{"formula": "Ca₃Co₄Ga₄", "sg": "I4̄3m, no. 217", "xc": "r²SCAN", "unit cell volume [Å³]": 401.3, "number of atoms in the cell": 22}
{"formula": "Au2CdI4", "sg": "P-42m", "xc": "LDA", "conventional cell volume (7 atoms) [Å³]": 236.0}
{"formula": "SrTa₂V₂O₁₁", "sg": "Cm, no. 8", "xc": "PET-MAD-S 1.6 (machine-learned potential)", "conventional cell volume (Z = 2) [Å³]": 474.6}
{"formula": "Nb4Au", "sg": "Fmmm", "xc": "HSE06", "volume of the conventional unit cell (20 atoms) [Å³]": 351.5}
{"formula": "ScZrTi2Sb2", "sg": "I4mm", "xc": "LDA", "conventional cell volume (12 atoms) [Å³]": 234.9}
{"formula": "LiNbO3-type lithium metatantalate", "xc": "MACE-MPA-0+D3(BJ) (machine-learned potential)", "cell volume V (hexagonal axes, 30 atoms) [Å³]": 317.2}
{"formula": "Cu₄BiP₁₀", "sg": "R3m, no. 160", "xc": "r²SCAN", "cell volume (hexagonal axes) [Å³]": 827.1, "number of formula units Z": 3}
{"formula": "Hg₃Zn₃Se₅Te", "sg": "P3m1, no. 156", "xc": "PBEsol", "unit cell volume (Z = 1) [Å³]": 318.7, "volume per atom [Å³]": 26.56}